DFT results

Ca3NSb in Pm-3m, +2.4% [001] uniaxial strain by HSE06 => calculated band gap E_g 1.1 eV
V2S3Te in P3m1, neutral S antisite on the Te site, 24-atom cell, chemical potentials of the pure elements by LDA (remark: doubtful: it includes the strain energy of another functional's geometry) => defect formation energy -1.6 eV
TiTaSi4(110) surface in F222, 4.1 Å slab by r2SCAN => WF 4.0 eV
Heusler Rh2TiSn by r2SCAN => density 9.85 g/cm^3, atomisation energy per atom 5.41 eV per atom, Fermi-level density of states 0.99 per eV per atom
MgZnO2 in R-3m, biaxially strained by -0.75% in the (11-20) plane by PBEsol (remark: doubtful) => lattice thermal conductivity at room temperature, averaged over x, y and z 11.53 W/m-K, lattice thermal conductivity in the c direction at room temperature 9.625 W/m-K, directionally averaged lattice thermal conductivity at room temperature without isotope scattering 11.85 W/m-K
GeO2 in P-31m by r2SCAN+rVV10 => density 3.61 g/cm^3, decomposition energy (negative if stable) 186 meV per atom, atomisation energy per atom 4.97 eV per atom [measured: GeO2 (amorphous): density = 3.65 g/cm³ (293 K); GeO2 (phase not stated): cohesive energy = 5.01 eV per atom (heats of formation)]
Nb2InC MAX phase by PBE => mean atomic volume 16 Å³/atom
KMn4AsSe3 in I-4m2 by r2SCAN => mean atomic volume 27 Å³/atom